r2SCAN run on monoclinic Ni5Ir (C2/m) finished: rigidity modulus = 106 GPa, elastic modulus = 276 GPa
r²SCAN+rVV10 run on hexagonal Li3P (P63/mmc) finished: rigidity modulus = 37 GPa, elastic modulus = 85 GPa
r2SCAN run on tetragonal CaMgGa2Al (I-4m2) finished: rigidity modulus = 46.2 GPa, elastic modulus = 110 GPa, Poisson's ratio ν = 0.19, mass density = 3.67 g/cm3, bulk modulus (K) = 58.2 GPa, elastic anisotropy index Aᵁ = 0.08
r2SCAN run on Sr2YRh4Sb3 (P-4m2) finished: rigidity modulus = 31.7 GPa, elastic modulus = 85.9 GPa, Poisson's ratio ν = 0.35, mass density = 7.69 g/cm3, bulk modulus (K) = 97.4 GPa, elastic anisotropy index Aᵁ = 0.18
r2SCAN run on rhombohedral Li8NbSe6 (R-3) finished: rigidity modulus = 24 GPa, elastic modulus = 60 GPa
r2SCAN run on Co5Si (Cmmm) finished: rigidity modulus = 105 GPa, elastic modulus = 270 GPa, Poisson's ratio ν = 0.29, mass density = 8.23 g/cm3, bulk modulus (K) = 210 GPa, elastic anisotropy index Aᵁ = 1.3
r2SCAN run on monoclinic Si26BC24N (Pm) finished: rigidity modulus = 196 GPa, elastic modulus = 454 GPa
r2SCAN run on tetragonal HfNbSb (I4/mmm) finished: rigidity modulus = 37.5 GPa, elastic modulus = 103 GPa, Poisson's ratio ν = 0.37, mass density = 10.4 g/cm3, bulk modulus (K) = 132 GPa, elastic anisotropy index Aᵁ = 6.8
r2SCAN run on hexagonal TbNb4S8 (P6_3/mmc) finished: rigidity modulus = 48 GPa, elastic modulus = 119 GPa
r²SCAN+U run on BaCuB2O5 (C2) finished: rigidity modulus = 26 GPa, elastic modulus = 70 GPa
r2SCAN run on tetragonal SrIr2As2 (I4/mmm) finished: rigidity modulus = 30.0 GPa, elastic modulus = 81.8 GPa, Poisson's ratio ν = 0.36, mass density = 10.2 g/cm3, bulk modulus (K) = 91.5 GPa, elastic anisotropy index Aᵁ = 7.5
r2SCAN run on huntite-type gadolinium aluminum borate finished: rigidity modulus = 89.6 GPa, elastic modulus = 234 GPa, Poisson's ratio ν = 0.31, mass density = 4.33 g/cm3, bulk modulus (K) = 194 GPa, elastic anisotropy index Aᵁ = 0.75
r²SCAN+rVV10 run on triclinic C2H16N4O18P2U2 (P-1) finished: rigidity modulus = 12.7 GPa, elastic modulus = 33.3 GPa, Poisson's ratio ν = 0.31, mass density = 3.43 g/cm3, bulk modulus (K) = 25.2 GPa, elastic anisotropy index Aᵁ = 2.7
r2SCAN run on orthorhombic Ti4GeSi7 (I2_12_12_1) finished: rigidity modulus = 119 GPa, elastic modulus = 281 GPa
r2SCAN run on Zr2AuP (R-3m) finished: rigidity modulus = 53.4 GPa, elastic modulus = 141 GPa, Poisson's ratio ν = 0.32, mass density = 8.50 g/cm3, bulk modulus (K) = 130 GPa, elastic anisotropy index Aᵁ = 2.0
r2SCAN run on hexagonal Y3Mg3Rh2Ga (P-62m) finished: rigidity modulus = 24.6 GPa, elastic modulus = 66.5 GPa, Poisson's ratio ν = 0.35, mass density = 5.36 g/cm3, bulk modulus (K) = 75.6 GPa, elastic anisotropy index Aᵁ = 1.7